First-principles data

triclinic bismuth niobate(011) surface, terminated by O over O and O, from the bulk band edges; r²SCAN; surface electron affinity: 4.51 eV